Computed values

According to r2SCAN+rVV10, Ga1 Mn3 N1 (#221) has a net moment of 9.82 μB/formula unit.

At the r2SCAN level, La2 Pt1 Se1 (#63) shows a net moment of 0.00 μB/formula unit.

According to r2SCAN+U, Rb3Mn2Pd2F12 (Cm) has a net moment of 9.00 μB/formula unit.

According to r2SCAN, Ga1 In1 O2 (#166) has a net moment of 0.00 μB/formula unit.

According to r2SCAN, Mo4 Ru1 Si3 (#140) has a net moment of 1.06 μB/formula unit.

At the PBEsol level, FePt6Cu (I4/mmm) shows a net moment of 0.00 μB/formula unit.

At the PBEsol level, Hf2 O8 Ti1 V1 (#3) (remark: another spin order may be lower) shows a net moment of 1.00 μB/formula unit.

At the r2SCAN level, Si1 Ta2 (#62) shows a net moment of 0.00 μB/formula unit.

According to HSE06, cubic GaV₄Se₈ has a net moment of 7.00 μB/formula unit.

According to r2SCAN, Si2 Tb1 Th2 (#127) (remark: 4f moments left out) has a net moment of 0.00 μB/formula unit.

At the r2SCAN level, Al4 In1 (#147) shows a net moment of 0.00 μB/formula unit.

According to r2SCAN, C1 Ir1 Y1 (#131) (remark: the magnetic order is undecided) has a net moment of 0.1 μB/formula unit.

According to r2SCAN+rVV10, Hg1 S4 Y2 (#227) has a net moment of 0.00 μB/formula unit.

According to r2SCAN, Cu3 Hf4 Ir1 (#47) has a net moment of 0.00 μB/formula unit.

At the LAK level, Mn2 Ni1 Sn1 (#40) (remark: another spin order may be lower) shows a net moment of 7.40 μB/formula unit.

At the PBE level, As8 Ni7 Rh1 Ru8 (#225) (remark: another spin order may be lower) shows a net moment of 2.71 μB/formula unit.

According to r2SCAN, RaRhCuH6 (C2/m) has a net moment of 0.00 μB/formula unit.

At the r2SCAN level, CaCu6Ge2 (R-3m) shows a net moment of 0.00 μB/formula unit.

According to PBEsol, USbSe (P4/nmm) has a net moment of 2.59 μB/formula unit.

At the r2SCAN level, spinel CoCr2O4 (Fd-3m) shows a net moment of 3.00 μB/formula unit.

At the PBE level, I1 Lu3 S4 (#9) shows a net moment of 0.00 μB/formula unit.

According to r2SCAN+U+rVV10, VBrF2 (C2/m) has a net moment of 0.00 μB/formula unit.

At the r2SCAN level, Al3 Ir1 Y4 (#25) shows a net moment of 0.44 μB/formula unit.

At the r2SCAN level, Ga4 Sc4 Y5 (#87) shows a net moment of 0.18 μB/formula unit.

At the r2SCAN level, Lu1 Mn1 P1 (#62) shows a net moment of 2.99 μB/formula unit.

At the PBEsol level, Ca1 Cu1 Zn4 (#187) shows a net moment of 0.00 μB/formula unit.

At the r2SCAN level, D8₈ Mn₅Si₃ shows a net moment of 14.02 μB/formula unit.

According to r2SCAN+rVV10, In2 Mg1 S3 Se1 (#76) has a net moment of 0.00 μB/formula unit.

According to PBEsol+U, Br2 H4 Ni1 O2 (#12) (remark: another spin order may be lower) has a net moment of 2.00 μB/formula unit.

According to r2SCAN+U+rVV10, F4 S1 W1 (#107) has a net moment of 0.00 μB/formula unit.

According to r2SCAN, F18 Ge2 N1 Na1 O1 Ti2 (#2) has a net moment of 0.00 μB/formula unit.

At the r2SCAN level, Cu2 Mg2 O3 (#16) shows a net moment of 0.00 μB/formula unit.